Computed values

TiVC (Cm) was studied in r²SCAN, where its unit cell volume equals 213.3 Å³ and its number of formula units Z equals 6.
Within DFT-LDA, trigonal Al₂In₄N₃As₃ (P3m1, no. 156) is found to have a unit cell volume of 227.0 Å³ and a number of formula units Z of 1.